Computed values

At the r²SCAN level, Ir₂Cd₂RbKCl₁₂ (C2) shows a heat of formation of -1.27 eV/atom.
At the HSE06+SOC level, electrons as charge carriers in Na₂GeS₃ (P2₁/c) shows a Seebeck coefficient at room temperature and a carrier concentration of 1e+18 cm⁻³ of -380 μV/K, a Seebeck coefficient at room temperature and a carrier concentration of 1e+19 cm⁻³ of -195 μV/K and a Seebeck coefficient at room temperature and a carrier concentration of 1e+20 cm⁻³ of -84 μV/K.
At the r2SCAN+rVV10 level, Fr₂HgSe (francium mercury selenide) (Fm-3m) shows a CBM effective mass of 0.30 m_e.
According to r2SCAN+rVV10, a-Ta₀.₆₁Bi₀.₃₉O₂.₁₁ (remark: a learned potential made the glass) has a specific heat capacity in the harmonic approximation at 100 K of 0.128 kJ/(kg K), a specific heat capacity in the harmonic approximation at 150 K of 0.177 kJ/(kg K), a specific heat capacity in the harmonic approximation at 200 K of 0.216 kJ/(kg K), a specific heat capacity in the harmonic approximation at 250 K of 0.244 kJ/(kg K), a specific heat capacity in the harmonic approximation at room temperature of 0.265 kJ/(kg K) and a specific heat capacity in the harmonic approximation at 400 K of 0.292 kJ/(kg K).
According to GW (G0W0 from r2SCAN), SrSn₃O₄ (strontium tin oxide) (P-62c) has a calculated smallest valence-to-conduction band separation at the same k-point of 2.92 eV, a quasiparticle weight at the valence band maximum of 0.78, a QP weight at the CBM of 0.80, a calculated band gap including spin-orbit coupling of 2.91 eV and a calculated spin-orbit-corrected direct band-gap energy of 2.91 eV.
According to r²SCAN, LuGaO3 (R32) has a lowest zone-centre optic mode frequency (negative when imaginary) of 124.0 cm-1, an average κL at room temperature of 4.156 W/m·K, a lattice thermal conductivity κ⊥ (normal to c) at room temperature of 4.428 W/m·K, a κph ∥ c at room temperature of 3.612 W/m·K and a direction-averaged lattice contribution to the thermal conductivity at room temperature with every element isotopically pure of 4.159 W/m·K.
At the r²SCAN level, Y₂Ni₂Si (yttrium nickel silicide) (C2/c) shows a ρ × λ (worst axis) of 28.8 ×10⁻¹⁶ Ω m².
According to HSE06, titanium replacing tantalum in fergusonite terbium tantalate (remark: further charges may be stable; 4f levels left out) has a (2+/+) thermodynamic transition level above the valence band edge of 0.60 eV, a (2+/+) thermodynamic transition level below the conduction band edge of 5.11 eV, a (+/-) thermodynamic transition level above the valence band edge of 1.01 eV, a (+/-) thermodynamic transition level below the conduction band edge of 4.70 eV, a (-/2-) thermodynamic transition level above the valence band edge of 4.92 eV and a (-/2-) thermodynamic transition level below the conduction band edge of 0.78 eV.
According to r2SCAN+U and HSE06, Na3Fe(PO4)2 (C2/c) has a max. polar LO freq. of 1180 cm-1.
At the r2SCAN, with independent particles level, the Mg-Pd-Ga compound Mg₄PdGa₂ (Cmmm) shows an optical constant k of the film at 365 nm of 2.96 and a n (film, λ = 365 nm) of 1.53.
According to HSE06, an ε-bismuth trioxide(010) slab (top layer O, then Bi, from the bulk band edges) has an E_vac − E_CBM of 3.90 eV.
At the HSE06 level, platinum replacing palladium (site 1 of 3) in Sr-Pd-Cu-Sn compound Sr₂Pd₄CuSn₃ (P-4m2) (1-in-16 replacement) shows a density of electronic states g(E) within roughly 0.4 eV on either side of the Fermi level of 0.426 states/eV per atom.
According to r²SCAN, Ni₁₂CuGe₃ (nickel copper germanide) (P4/mmm) has a 3d-projected electron count per Ni site in the occupied bands of 8.9, an occupied Ni 3d band center relative to the Fermi level of -2.03 eV, a 3d-projected electron count per Cu site in the occupied bands of 9.7, an occupied Cu 3d band center relative to the Fermi level of -2.93 eV, a 4s-projected electron count per Ge site in the occupied bands of 1.5 and an occupied Ge 4s band center relative to the Fermi level of -9.85 eV.
According to r2SCAN+rVV10, amorphous C35H34Si31 at 1.958 g/cm³ (remark: a learned potential made the glass; this method failed its lab check; its conductivities tend to be low) has an Allen-Feldman thermal conductivity at 600 K of 0.892 W/m·K.
At the r2SCAN+rVV10 level, ZrMo2O7 (P21/c) shows a heat of formation of -2.60 eV/atom.
At the r²SCAN level, MgSnP₂O₈ (C2/m) shows a Pugh's ductility index (B/G) of 1.35, a vl of 6.62 km/s, a transverse sound velocity of 4.04 km/s, an average elastic wave velocity vm of 4.46 km/s, a θD of 590 K and a lower limit of lattice thermal conductivity of 1.6 W/m·K.